compound	space group	theory	result
YScPdCu	No. 38	r2SCAN	product of resistivity and electron mean free path along the least favourable axis 24.5 ×10⁻¹⁶ Ω m²
Ti2WSi6	C222	r2SCAN	product of resistivity and electron mean free path along the least favourable axis 24.0 ×10⁻¹⁶ Ω m²
Ba₂Mg₂Ag	No. 15	r2SCAN	product of resistivity and electron mean free path along the least favourable axis 39.4 ×10⁻¹⁶ Ω m²; current spin polarization -10 %
BaIrAuGa₂	No. 123	r2SCAN	product of resistivity and electron mean free path along the least favourable axis 52.9 ×10⁻¹⁶ Ω m²
AuNb₂S₄	No. 156	r2SCAN+rVV10	product of resistivity and electron mean free path along the least favourable axis 500 ×10⁻¹⁶ Ω m²
Ba₃Fe₂PdO₉	No. 164	r2SCAN+U	product of resistivity and electron mean free path along the least favourable axis 98.5 ×10⁻¹⁶ Ω m²
Mg₃PtAl₃Ge₂	No. 189	r2SCAN	product of resistivity and electron mean free path along the least favourable axis 28.2 ×10⁻¹⁶ Ω m²
RbAgPdF₅	No. 74	r2SCAN	product of resistivity and electron mean free path along the least favourable axis 656 ×10⁻¹⁶ Ω m²; current spin polarization -100 %
MgPd₂Al₂	No. 127	r2SCAN	product of resistivity and electron mean free path along the least favourable axis 16.3 ×10⁻¹⁶ Ω m²
La6P2TeSe3	C2/m	r2SCAN+rVV10	product of resistivity and electron mean free path along the least favourable axis 35.5 ×10⁻¹⁶ Ω m²
BaRuIrB₂	No. 119	r2SCAN	product of resistivity and electron mean free path along the least favourable axis 105 ×10⁻¹⁶ Ω m²
Cu₂Au₃Ge	No. 123	r2SCAN	product of resistivity and electron mean free path along the least favourable axis 12.2 ×10⁻¹⁶ Ω m²